GaIn₃N₂As₂ in R3m | vdW-DF-C09 | unit cell volume (hexagonal axes, 48 atoms): 991.9 Å³
CuPt₂W in P4/mmm | LAK | unit cell volume (Z = 1): 59.52 Å³ | volume per atom: 14.88 Å³
Rh₂Sr in Fd3̄m | PBE | unit cell volume (Z = 8): 470.2 Å³
Sn₂AuSb₃ in Cm | PBEsol | unit cell volume: 799.9 Å³ | number of formula units Z: 4 | volume per atom: 33.33 Å³
VBa₁₅P₄₈ in P1 | r2SCAN+rVV10 | unit cell volume (Z = 1): 1581 Å³
GdBiTe3 in R3m | r2SCAN+rVV10 | unit cell volume (hexagonal axes): 523.0 Å³ | number of formula units Z: 3
Bi₄Ca₂Sr₃ in P2₁/c | r2SCAN+rVV10 | unit cell volume: 626.4 Å³ | number of atoms in the cell: 18 | volume per atom: 34.80 Å³
ThPtC6 in P6/mmm | r2SCAN+rVV10 | unit cell volume: 192.8 Å³ | number of atoms in the cell: 16 | volume per atom: 12.05 Å³
Ga₂InSc₂N₅ in C2/m | PBEsol | unit cell volume: 215.0 Å³ | number of formula units Z: 2
NiAl2O4 in P1 | r2SCAN+U | unit cell volume: 261.5 Å³ | number of atoms in the cell: 28 | volume per atom: 9.340 Å³
SrLa4Ti4O15 in P3c1 | r2SCAN | unit cell volume (48 atoms): 589.9 Å³ | volume per atom: 12.29 Å³
Ca₂PBr in R3̄m | r2SCAN+rVV10 | unit cell volume (hexagonal axes, Z = 3): 319.7 Å³
Cu₃SrSi₂ in P6₃/mmc | PBEsol | unit cell volume (Z = 2): 197.6 Å³
Si₃B₄ in P1̄ | r2SCAN | unit cell volume (42 atoms): 541.8 Å³
Li₂AgPS₄ in I4̄2m | PBEsol | unit cell volume: 309.6 Å³ | number of atoms in the cell: 16
Mn in Fm3̄m | PET-OMAD-S (machine-learned potential) | unit cell volume (4 atoms): 41.47 Å³